First-principles data

Compound & Symmetry & Case & Method & Result \\
\hline
double perovskite Sr2NiTeO6 & C2/m & - & r2SCAN+U & magnitude of the Ni quadrupole coupling constant 1.70 MHz; highest-frequency Ni NQR line 0.857 MHz; V$_{zz}$ at the Te nucleus 0.51 ×10²¹ V/m²; Te-site field-gradient asymmetry parameter 0.56 \\
BaVSbO$_{6}$ & P312 & - & DFT-HSE06 & strong-absorption onset (α = 10 μm⁻¹) 3.814 eV; reflectance at 589 nm 13.26 %; index of refraction at 589 nm 2.146; k (589 nm) 0.000; index of refraction at 193 nm 2.340; k (193 nm) 0.427 \\
Ag2BeSnS4 & I-42m & - & DFT-HSE06 & computed direct gap E$_{g}$^dir 1.45 eV; computed band gap with SOC 1.45 eV; computed minimum direct band gap with spin-orbit coupling 1.45 eV \\
HfTaMo$_{4}$ & Cmmm & - & r2SCAN+SOC & volume per atom 17 Å³/atom \\
Cd$_{2}$ScN & R$\bar{3}$m & - & AM05 & average DOS within approximately ±0.4 eV of the Fermi level 0.701 states/eV per atom \\
Ti$_{4}$InGaC$_{2}$ & P$\bar{6}$m2 & - & DFT-r2SCAN & average interband ε₂ between 800 and 2500 nm 24 \\
orthorhombic La2CeAu2Zn2Si4 & Immm & - & DFT-r2SCAN & magnitude of the Ce spin magnetic moment with spin-orbit coupling 0.95 Bohr magnetons; total spin moment M$_{spin}$ with spin–orbit coupling (SOC) 1.12 μB per formula unit \\
CdZn$_{3}$O$_{4}$ & P3m1 & - & DFT-r2SCAN & hull distance 56 meV/atom; cohesive energy E$_{c}$ 3.59 eV/atom; mass density 6.04 g/cc \\
strontium nickelate (SrNiO$_{3}$) & P6$_{3}$mc & (21$\bar{3}$0)-oriented surface, O-terminated, with O, Sr and O beneath & r2SCAN+U & surface energy σ 1.0 J m⁻² \\
La$_{3}$SbN$_{2}$ & Pmmn & n-type conduction & HSE06 + spin-orbit coupling & thermopower at 600 K for a doping level of 1e+18 cm⁻³ -64 uV/K; thermopower at 600 K for a doping level of 1e+19 cm⁻³ -232 uV/K; thermopower at 600 K for a doping level of 1e+20 cm⁻³ -104 uV/K \\
magnesium germanium arsenide (MgGeAs$_{2}$) & I$\bar{4}$2d & - & DFT-r2SCAN & powder SHG coefficient 107 pm/V; max. d$_{SHG}$ (all polarizations parallel) 147 pm/V; Miller δ 0.146 pm/V \\
Bi2RuO6 & C2/m & - & DFT-HSE06 & computed band gap E$_{g}$ 1.4 eV \\